Simulation summary

SrAg2S2 (space group P-3m1) | HSE06 | unit cell volume: 112.2 Å³ | number of atoms in the cell: 5